Compound; Symmetry; Method; Nearest neighbours (Li–Cl) [Å]; Nearest neighbours (Ag–Cl) [Å]; Nearest neighbours (K–Cl) [Å]
KLiAgCl3; P2_1/m, #11; r²SCAN+rVV10; 2.36; 2.66; 3.09